{"formula": "GaSe(0001) [P63/mmc] on a tetragonal SnO2(100) substrate", "xc": "r²SCAN+rVV10", "work of separation [J/m²]": 0.32, "shortest nearest-neighbor distance across the interface [Å]": 3.09, "interface dipole potential [eV]": -0.80}
{"formula": "Sr3Pd4Sn2", "sg": "C2/m", "xc": "r²SCAN", "free-carrier plasma energy without interband screening [eV]": 3.81, "lowest principal unscreened plasma frequency [eV]": 1.49, "lowest plasmon energy ħω_pl [eV]": 10.67, "plasmonic quality factor −ε1/ε2 at 633 nm": 0.55, "absorptance averaged over the solar spectrum in the opaque limit [%]": 41, "visible transmittance T_vis at a film thickness of 10 nm [%]": 46}
{"formula": "1T-SnSe2", "case": "hole-type charge carriers", "xc": "HSE06 + spin-orbit coupling", "thermopower S with 1e+18 carriers/cm³ at 900 K [μV K⁻¹]": 646, "thermopower S with 1e+19 carriers/cm³ at 900 K [μV K⁻¹]": 575, "thermopower S with 1e+20 carriers/cm³ at 900 K [μV K⁻¹]": 379, "thermopower S with 1e+21 carriers/cm³ at 900 K [μV K⁻¹]": 194}
{"formula": "Y4TaN5", "sg": "I4", "xc": "r²SCAN", "average volume per atom [A^3/atom]": 13.7}
{"formula": "CrSi2", "sg": "I4/mmm", "xc": "r²SCAN", "Re(ε) at 633 nm": 22, "imaginary part of the dielectric function at 633 nm": 9.1}
{"formula": "RbNaLiBr3", "sg": "C2/m", "xc": "HSE", "calculated Eg [eV]": 5.36}
{"formula": "Zn5Te2SSe2", "sg": "P1", "case": "61% unlike-species pairs, P1 ordering", "xc": "HSE", "calculated Eg [eV]": 2.26}
{"formula": "P4ON6", "sg": "Pnnm", "case": "point defect Cu_{i}", "xc": "HSE", "remark": "further charges may be stable", "(2+/+) double donor level above the valence band [eV]": 0.33, "(2+/+) double donor level below the conduction band [eV]": 5.69, "(+/-) transition level above the valence band [eV]": 3.64, "(+/-) transition level below the conduction band [eV]": 2.38}
{"formula": "La2Pd4Pt2P", "sg": "I4/mmm", "xc": "r²SCAN", "La 5d PDOS at EF (states/eV/La atom)": 0.31, "La 4f PDOS at EF (states/eV/La atom)": 0.039, "Pd 4d PDOS at EF (states/eV/Pd atom)": 0.12, "Pt 5d PDOS at EF (states/eV/Pt atom)": 0.14, "P 3p PDOS at EF (states/eV/P atom)": 0.16}
{"formula": "β-Si3N4", "case": "C_{N}–Si_{N} center", "xc": "PBE0", "remark": "the host may rearrange around C_N–Si_N(+2)", "metastable (3+/2+) triple donor level above the valence band [eV]": 0.41, "metastable (2+/+) double donor level above the valence band [eV]": 1.28}
{"formula": "ZrWIr6", "sg": "P-6m2", "xc": "r²SCAN", "average volume per atom [A^3/atom]": 14.9}
{"formula": "MgB2C2", "sg": "Cmce", "case": "hole-type charge carriers", "xc": "r²SCAN + spin-orbit coupling", "remark": "The undoped crystal's own electrons and holes change the coefficient by 10 μV/K or more up to 10¹⁸ per cm³ at 900 K, and the second set's often at heavier doping and lower temperature too. Those values hang on the gap, and on giving electrons and holes the same relaxation time. r2SCAN usually makes a gap too narrow. HSE06 gives these bands a gap of 1.85 eV", "peak relaxation-time-normalized power factor at 300 K with S at least 100 μV K⁻¹ in absolute value [×10¹⁰ W/(m K² s)]": 22}
{"formula": "FeMo3S4", "sg": "P-1", "case": "neutral S vacancy, site 2i at 0.14 0.72 0.89, S-rich", "xc": "r²SCAN", "E_f [eV]": 3.49}
{"formula": "NiPtGeO6", "sg": "P-31c", "case": "T/K = 600", "xc": "r²SCAN+U", "remark": "metallic, and in good metals electrons carry most of the heat; the lattice part leaves out scattering by electrons, so may be too high", "a-axis phonon thermal conductivity κph [W m⁻¹ K⁻¹]": 6.5, "κL,b [W m⁻¹ K⁻¹]": 6.5, "lattice thermal conductivity along the c axis [W m⁻¹ K⁻¹]": 3.9}
{"formula": "Be2TeSe", "sg": "I-42d", "xc": "r²SCAN", "orientation-averaged linear CTE (100 K) [ppm/K]": 2.5, "orientation-averaged linear CTE (200 K) [ppm/K]": 6.0, "orientation-averaged linear CTE (300 K) [ppm/K]": 8.1, "orientation-averaged linear CTE (400 K) [ppm/K]": 9.1, "orientation-averaged linear CTE (500 K) [ppm/K]": 9.7, "orientation-averaged linear CTE (700 K) [ppm/K]": 10.2}
{"formula": "SrNi2TeO6", "sg": "R3", "case": "T/K = 600", "xc": "r²SCAN+U", "a-axis phonon thermal conductivity κph [W m⁻¹ K⁻¹]": 2.7, "κL,b [W m⁻¹ K⁻¹]": 2.7, "lattice thermal conductivity along the c axis [W m⁻¹ K⁻¹]": 2.1}